First-principles data

SrPb(OH)2Br2 (space group Cm); DFT (r2SCAN); mean electron effective mass: 0.64 electron masses
NaPbBiS3 (space group P21/m); r2SCAN+rVV10; mean electron effective mass: 0.30 electron masses
InGa2TeSe2 (space group P3m1, #156); r2SCAN+D3(BJ); mean electron effective mass: 0.14 electron masses
K2NaInCl6 (space group P21/c, #14); r2SCAN+rVV10; mean electron effective mass: 0.77 electron masses
Sb2Se (space group P1); r2SCAN+rVV10; mean electron effective mass: 0.27 electron masses
orthorhombic BeSiN2 (space group Pna21), +1.5% biaxial strain in the (001) plane, other dimensions held; DFT-PBEsol; mean electron effective mass: 0.48 electron masses
RbLi2BiBr5Cl (space group P1, #1); DFT (r2SCAN); mean electron effective mass: 0.93 electron masses
YInMn2O7 (space group Imma, #74); hybrid DFT (HSE06); mean electron effective mass: 1.10 electron masses
bodieite (Bi2(SO4)(TeO3)2); DFT (r2SCAN); mean electron effective mass: 2.00 electron masses
GaB3N3P (space group R3m, #160); DFT (r2SCAN); mean electron effective mass: 0.45 electron masses
Cr2S2BrCl (space group Pmm2); r2SCAN+rVV10; mean electron effective mass: 0.63 electron masses
Al2AsSb (space group R3m, #160); DFT (LDA); mean electron effective mass: 0.11 electron masses
C7H8N2O3 (space group Pnma); r2SCAN+rVV10; mean electron effective mass: 16.00 electron masses
C9H7BrN2O4 (space group P21, #4); r2SCAN+rVV10; mean electron effective mass: 26.00 electron masses
K2MnBr6 (space group P21/c, #14); r2SCAN+U+rVV10; mean electron effective mass: 0.64 electron masses
Hg3Bi2S2Cl8 (space group C2/m, #12), +0.8% equibiaxial strain in (100); DFT (LDA); mean electron effective mass: 1.30 electron masses
PbB2O4 (space group Cccm, #66); DFT (LDA) (remark: doubtful); mean electron effective mass: 1.02 electron masses
FrTi2Cl7 (space group P21/m, #11); r2SCAN+U+rVV10; mean electron effective mass: 24.00 electron masses
Al3PAs2 (space group C2, #5); DFT (LDA); mean electron effective mass: 0.30 electron masses
La2Te2HF (space group P-6m2, #187); TASK; mean electron effective mass: 0.42 electron masses
Zn2AlNO2 (space group Cmc21); DFT-PBEsol; mean electron effective mass: 0.25 electron masses
AcPuN3 (space group C2/m, #12); DFT (r2SCAN); mean electron effective mass: 4.00 electron masses
cubic perovskite CsHgF3, -3.6% equibiaxial strain in (111); DFT-PBEsol; mean electron effective mass: 0.31 electron masses
Mg2Mn2S3Se (space group Cm, #8); DFT-PBEsol; mean electron effective mass: 1.33 electron masses
AlSiCN (space group P3m1); DFT (r2SCAN); mean electron effective mass: 0.47 electron masses
C4H6AuClN2 (space group P-1, #2); r2SCAN+rVV10; mean electron effective mass: 5.50 electron masses
SrAsO3 (space group Cm, #8); DFT (r2SCAN); mean electron effective mass: 1.40 electron masses
Mg5Se4Te (space group R3m); DFT (r2SCAN); mean electron effective mass: 0.22 electron masses
LiBeAs (space group P63mc, #186); DFT (r2SCAN); mean electron effective mass: 0.40 electron masses
La4Zr3O12 (space group P-1, #2); DFT (r2SCAN); mean electron effective mass: 2.60 electron masses
Mn(NH3)2Cl2 (space group C2/m, #12); r2SCAN+U+rVV10; mean electron effective mass: 0.42 electron masses
CaNbOsGa (space group F-43m); LAK (remark: doubtful); mean electron effective mass: 0.22 electron masses